First-principles data

optB88-vdW gives kesterite-type Cu2ZnGeS4 a cell volume V (Z = 2) of 309.7 Å³.
r2SCAN+U gives SrEuNiO2Br2 (I4mm, no. 107) a unit cell volume (Z = 2) of 275.1 Å³.
r2SCAN+rVV10 gives NaSr2SbBr8 (P2/m, no. 10) a volume of the unit cell (12 atoms) of 412.6 Å³.
r2SCAN meta-GGA predicts that MgY2Te4 (C2/m) has a volume of the unit cell of 456.5 Å³, a number of atoms in the cell of 14 and a volume per atom of 32.61 Å³.
r2SCAN meta-GGA predicts that LiTaPt2 (P4/mmm) has a cell volume of 58.50 Å³ and a number of formula units Z of 1.
r2SCAN meta-GGA gives FeNi9Cu2 (P4/mmm, no. 123) a unit cell volume of 128.9 Å³, a number of formula units Z of 1 and a volume per atom of 10.74 Å³.
r2SCAN+U gives NaFe4Mo5O20 (P-1, no. 2) a unit cell volume of 861.0 Å³ and a number of formula units Z of 2.
PET-OMat-S (machine-learned potential) gives CeNiAs (P6_3/mmc, no. 194) a unit cell volume of 115.0 Å³, a number of formula units Z of 2 and a volume per atom of 19.16 Å³.
r2SCAN meta-GGA predicts that BaNp2F11 (Ibam, no. 72) has a volume of the unit cell of 1102 Å³ and a number of atoms in the cell of 56.
r2SCAN meta-GGA predicts that PdAgGa2 (P4/nmm, no. 129) has a cell volume V of 1232 Å³, a number of atoms in the cell of 72 and a volume per atom of 17.11 Å³.
r2SCAN meta-GGA gives K2Cu5(OH)4Cl8·2H2O (Pc, no. 7) a volume of the unit cell (Z = 2) of 891.5 Å³ and a volume per atom of 15.37 Å³.
r2SCAN+U gives Fe2SiO5 (I4_1/amd, no. 141) a volume of the conventional unit cell (Z = 4) of 361.3 Å³.
PET-MAD-S 1.6 (machine-learned potential) gives In2Ga3P2Sb3 (R3m) a cell volume (hexagonal axes) of 827.9 Å³, a number of atoms in the cell of 30 and a volume per atom of 27.60 Å³.
DFT-LDA predicts that In2TeSe (P-6m2, no. 187) has a cell volume V of 502.6 Å³ and a number of atoms in the cell of 16.
r2SCAN meta-GGA predicts that Si3P4 (C2/m, no. 12) has a volume of the conventional unit cell (Z = 8) of 1316 Å³.
r2SCAN meta-GGA predicts that larnite (Ca2SiO4) has a volume of the conventional unit cell (28 atoms) of 343.3 Å³.
r2SCAN+rVV10 gives Ba7Hf8S23 (Pc) a unit cell volume (Z = 2) of 1866 Å³ and a volume per atom of 24.55 Å³.
r2SCAN+rVV10 gives C7H16AgB11N4 (P-1, no. 2) a volume of the conventional unit cell of 771.4 Å³, a number of formula units Z of 2 and a volume per atom of 9.890 Å³.
DFT (PBEsol) gives LaRe2SiC (Cmcm, no. 63) a volume of the unit cell of 323.2 Å³ and a number of formula units Z of 4.
r2SCAN meta-GGA predicts that Nb2Ge (I4/mcm) has a unit cell volume (Z = 4) of 204.4 Å³.
PET-MAD-S 1.6 (machine-learned potential) predicts that CsLaMoO5 (P4/nmm, no. 129) has a volume of the unit cell (Z = 2) of 303.1 Å³.
r2SCAN meta-GGA gives FeB-type TiSi (Pnma, no. 62) a cell volume (8 atoms) of 117.9 Å³.
SevenNet-l3i5 (machine-learned potential) gives NiIn4 (Ccce, no. 68) a unit-cell volume (Z = 4) of 462.2 Å³.
DFT (PBEsol) gives wolframite-type NiMoO4 (P2/c, no. 13) a volume of the conventional unit cell (12 atoms) of 122.9 Å³ and a volume per atom of 10.24 Å³.